Compound & Symmetry & Functional & Result \\
\hline
Na$_2$Cr$_2$SnS$_6$ & C2/m & HSE & calculated minimum vertical gap between the valence and conduction bands 2.75 eV; calculated band gap with SOC 2.55 eV \\
KYTe$_2$ & R-3m & HSE & calculated minimum vertical gap between the valence and conduction bands 3.02 eV \\
Na$_3$TlO$_2$ & Pnma & HSE & calculated minimum vertical gap between the valence and conduction bands 3.08 eV; calculated band gap with SOC 2.68 eV; calculated direct gap E$_g$,dir with spin-orbit coupling included 3.02 eV \\
α-tristrontium phosphate & R-3m & rVV10 & calculated minimum vertical gap between the valence and conduction bands 5.49 eV \\
CsCePdCl$_6$ & C2 & r2SCAN+U & calculated minimum vertical gap between the valence and conduction bands 0.90 eV \\
PbSbS$_2$Cl & P2$_1$/m & r2SCAN+rVV10 & calculated minimum vertical gap between the valence and conduction bands 1.77 eV; calculated band gap with SOC 1.51 eV \\
Sb$_{12}$SiO$_{20}$ & I23 & HSE & calculated minimum vertical gap between the valence and conduction bands 3.77 eV; ρ$_{calc}$ 6.13 g/cm3; E$_{compound}$ − E$_{competing}$ phases 91 meV per atom \\
SrSO$_4$ (strontium sulphate) & P6$_4$22 & HSE & calculated minimum vertical gap between the valence and conduction bands 7.29 eV; calculated band gap with SOC 7.29 eV \\
C$_3$H$_{11}$N$_{11}$O$_3$ & P-1 & HSE & calculated minimum vertical gap between the valence and conduction bands 4.43 eV; calculated band gap with SOC 4.34 eV \\
Li$_2$CaMoCl$_8$ & P-1 & HSE & calculated minimum vertical gap between the valence and conduction bands 1.74 eV \\
K$_2$SiH$_5$F & I4mm & HSE & calculated minimum vertical gap between the valence and conduction bands 4.32 eV; calculated band gap with SOC 3.93 eV \\
SrZnAsF & P4/nmm & HSE & calculated minimum vertical gap between the valence and conduction bands 1.51 eV; calculated band gap with SOC 1.43 eV \\